BiScO3 in C2/c / an optimally tuned hybrid (PBE-based) / tuned percentage of short-range HF exchange 20.9 % / Wannier spread Ω of the orbital used for tuning 1.49 Å²